Computed values

Crystal, Symmetry, Functional, Remark, Result
rhombohedral ordered Cd0.5Zn0.5In2O4, R3m, HSE06, -, cell volume V (hexagonal axes) 556.0 Å³; number of atoms in the cell 42
zeta-phase C3Ta4, -, PBEsol, -, cell volume V (hexagonal axes) 254.5 Å³; number of formula units Z 3
monoclinic As6InSc3Y2, Cm, PET-OMat-S (machine-learned potential), -, cell volume V 544.3 Å³; number of atoms in the cell 24; volume per atom 22.68 Å³
tetragonal CrRuVZr, P4mm, r²SCAN, doubtful, cell volume V 60.71 Å³; number of formula units Z 1
triclinic BaI8TcTl2, P-1, r²SCAN+rVV10, -, cell volume V (Z = 1) 486.4 Å³
orthorhombic CoFeNiPt, Pmmm, r²SCAN, -, cell volume V (4 atoms) 49.24 Å³
trigonal AlIn2N2P, P3m1, PBEsol, -, cell volume V 200.4 Å³; number of formula units Z 2
rhombohedral C2Ta3, R-3c, SCAN+rVV10, -, "cell volume V (hexagonal axes, 30 atoms) 377.7 Å³"
hexagonal Laves phase Os2Y, -, revPBE, -, cell volume V (12 atoms) 219.6 Å³; volume per atom 18.30 Å³
monoclinic Cu2GeO2, C2/c, PBEsol, -, cell volume V 247.3 Å³; number of formula units Z 4
trigonal CoCuFe, P3m1, SevenNet-l3i5 (machine-learned potential), -, cell volume V 33.42 Å³; number of atoms in the cell 3; volume per atom 11.14 Å³
triclinic O8SeTe3, P-1, r²SCAN+rVV10, -, cell volume V (Z = 2) 349.7 Å³
wurtzite SZn, -, PBEsol, -, cell volume V (4 atoms) 76.99 Å³
K3H2Cl, P-3m1, SevenNet-0 (machine-learned potential), -, cell volume V 159.4 Å³; number of atoms in the cell 6
orthorhombic Al4Mn2O18Si5, Cccm, r²SCAN+U, -, cell volume V (116 atoms) 1607 Å³; volume per atom 13.85 Å³
AlB6As7, R3, PBEsol, -, "cell volume V (hexagonal axes, 42 atoms) 621.4 Å³"